DFT (r2SCAN) run on monoclinic Cr2CoPt8 [C2/m, No. 12] finished: unit cell volume = 323.4 Å³, number of atoms in the cell = 22
PBE+U run on Rb4MnCo3F12 [Cmmm] finished: volume of the conventional unit cell = 596.8 Å³, number of atoms in the cell = 40, volume per atom = 14.92 Å³
DFT (r2SCAN) run on tetragonal Ba4Al6WO16 [I-4m2, No. 119] finished: volume of the unit cell (Z = 2) = 907.2 Å³, volume per atom = 16.80 Å³
optB88-vdW run on hexagonal SrZn2Pd3 [P6/mmm, No. 191] finished: conventional cell volume = 112.0 Å³, number of formula units Z = 1, volume per atom = 18.67 Å³
DFT (r2SCAN) run on Nb3Ir [Pm-3n] finished: unit cell volume (8 atoms) = 136.5 Å³, volume per atom = 17.06 Å³
DFT (r2SCAN) run on rhombohedral Sr4Au2Zn [R-3m, No. 166] finished: volume of the conventional unit cell (hexagonal axes) = 706.9 Å³, number of atoms in the cell = 21
DFT (r2SCAN) run on monoclinic Sc3Ni4As4 [Pm, No. 6] finished: unit cell volume (Z = 1) = 176.0 Å³
DFT (PBEsol) run on tetragonal monostrontium ruthenate [I4/mcm, No. 140] finished: volume of the conventional unit cell (Z = 4) = 238.3 Å³
DFT (r2SCAN) run on hexagonal ScFeGe [P-62m, No. 189] (remark: doubtful) finished: unit-cell volume = 148.3 Å³, number of atoms in the cell = 9
DFT (PBEsol) run on monoclinic InGa3S4Te2 [Cm, No. 8] finished: unit cell volume (20 atoms) = 533.2 Å³, volume per atom = 26.66 Å³
DFT (r2SCAN) run on YTh2MnC3 [P4/mmm] finished: unit-cell volume = 127.1 Å³, number of formula units Z = 1
rVV10 run on trigonal Ge3S2Se2Te2 [P3m1, No. 156] finished: cell volume (9 atoms) = 220.4 Å³, volume per atom = 24.49 Å³
DFT (r2SCAN) run on orthorhombic CoNiB2 [Pmc21, No. 26] finished: unit-cell volume = 62.32 Å³, number of formula units Z = 2, volume per atom = 7.790 Å³
PET-MAD-S 1.6+D3(BJ) (machine-learned potential) run on monoclinic LaGaTeSe [Pm, No. 6] finished: cell volume V = 219.4 Å³, number of formula units Z = 2
DFT (r2SCAN) run on Rb3Ag3As2 [R-3m] finished: cell volume V (hexagonal axes, Z = 3) = 722.4 Å³, volume per atom = 30.10 Å³
r2SCAN+rVV10 run on orthorhombic CsCoFeTe3 [Ama2, No. 40] finished: conventional cell volume (Z = 4) = 776.2 Å³
r2SCAN+rVV10 run on In2SbTe [P4/mmm] finished: cell volume = 114.0 Å³, number of atoms in the cell = 4
r2SCAN+D3(BJ) run on Hf2TiTe9 [P-1] finished: cell volume V (Z = 2) = 682.6 Å³, volume per atom = 28.44 Å³
DFT (r2SCAN) run on monoclinic Ba2SrIn2As2P2 [Cm, No. 8] finished: cell volume V (18 atoms) = 529.3 Å³, volume per atom = 29.40 Å³
DFT (r2SCAN) run on In [Fm-3m] finished: unit cell volume (4 atoms) = 105.4 Å³, volume per atom = 26.35 Å³
DFT (r2SCAN) run on cubic Y6Co6Ni16Al [Fm-3m, No. 225] finished: cell volume (116 atoms) = 1636 Å³, volume per atom = 14.10 Å³
TM run on bcc wolfram finished: unit cell volume = 31.75 Å³, number of atoms in the cell = 2
hybrid DFT (HSE06) run on rhombohedral Cd2In2O5 [R3m, No. 160] finished: unit cell volume (hexagonal axes) = 398.0 Å³, number of formula units Z = 3
DFT (PBE) run on orthorhombic YRhTe [Pnma, No. 62] finished: cell volume V = 259.1 Å³, number of formula units Z = 4
optB86b-vdW run on phe-beryllium phosphorus nitride finished: unit-cell volume (hexagonal axes, Z = 18) = 1179 Å³
MACE-MPA-0 (machine-learned potential) run on rhombohedral CsRbK2ZnAs2 [R3m, No. 160] finished: cell volume V (hexagonal axes, 21 atoms) = 875.3 Å³, volume per atom = 41.68 Å³
PET-OMAD-S (machine-learned potential) run on ZrTiGe [P4/nmm] finished: unit cell volume (6 atoms) = 106.0 Å³
DFT (PBEsol) run on tetragonal CoPtNi2GeSi [P4mm, No. 99] finished: unit cell volume = 73.19 Å³, number of formula units Z = 1
r2SCAN+rVV10 run on monoclinic C12H14Cl2N4Pd2 [P21/c, No. 14] finished: conventional cell volume (68 atoms) = 686.1 Å³
r2SCAN+rVV10 run on C13H10BrClN2PdS [P-1] finished: unit cell volume = 672.2 Å³, number of formula units Z = 2, volume per atom = 11.59 Å³
MACE-MPA-0 (machine-learned potential) run on tetragonal Hf2Sn [I4/mmm, No. 139] finished: volume of the unit cell (Z = 2) = 129.9 Å³
DFT (r2SCAN) run on rosiaite (lead metaantimonate) finished: unit-cell volume (9 atoms) = 132.5 Å³, volume per atom = 14.72 Å³